First-principles data

According to SOGGA11, the Y-Fe-In-Ga compound Y₄Fe₄InGa (space group No. 12) has a unit cell volume (20 atoms) of 425.4 Å³.

At the SevenNet-l3i5 (machine-learned potential) level, the calcium zinc gold nitride Ca₂ZnAuN (space group No. 123) shows a unit cell volume of 96.50 Å³ and a number of atoms in the cell of 5.

At the r2SCAN+rVV10 level, zirconium(IV) selenide (space group No. 227) shows a unit cell volume (Z = 16) of 1251 Å³ and a volume per atom of 26.06 Å³.

At the PBEsol level, the Hf-Rh-Hg compound Hf₂RhHg₃ (space group No. 99) shows a unit cell volume (6 atoms) of 116.9 Å³.

At the r2SCAN level, the strontium cadmium fluoride SrCdF₄ (space group No. 88) shows a unit cell volume (24 atoms) of 349.4 Å³ and a volume per atom of 14.56 Å³.

At the rev-vdW-DF2 level, Ge₂Br (space group No. 164) shows a unit cell volume of 167.8 Å³ and a number of atoms in the cell of 6.

According to r2SCAN+SOC, the Ru-Au-Zn-Sn compound RuAuZnSn (space group No. 216) has a unit cell volume (Z = 4) of 260.2 Å³ and a volume per atom of 16.26 Å³.

According to PBE+D3(BJ), InSbCl3I3 (space group P3) has a unit cell volume of 275.0 Å³ and a number of atoms in the cell of 8.

According to PET-OMAD-S (machine-learned potential), fluorite-type MgF2 (space group Fm-3m) has a unit cell volume (12 atoms) of 120.1 Å³.

According to PBEsol, arsenic (space group No. 12) has a unit cell volume of 39.07 Å³ and a number of atoms in the cell of 2.

According to r2SCAN, Ta₃Si₄N₉ (space group No. 187) has a unit cell volume (16 atoms) of 172.3 Å³.

According to PET-OMAD-S (machine-learned potential), Pt5Ag6 (space group C2/m) has a unit cell volume of 347.4 Å³, a number of atoms in the cell of 22 and a volume per atom of 15.79 Å³.

At the r2SCAN level, the Mg-Ni-Ga compound MgNi₂Ga (space group No. 123) shows a unit cell volume of 51.33 Å³ and a number of formula units Z of 1.

According to SevenNet-l3i5 (machine-learned potential), the gadolinium copper phosphide GdCu₂P₂ (space group No. 139) has a unit cell volume (10 atoms) of 162.2 Å³.

According to MS-B86bl, the strontium copper antimonide SrCuSb (space group No. 129) has a unit cell volume of 155.4 Å³, a number of formula units Z of 2 and a volume per atom of 25.90 Å³.

According to PBEsol, the Ru-Pt compound RuPt (space group No. 166) has a unit cell volume (hexagonal axes) of 170.5 Å³ and a number of formula units Z of 6.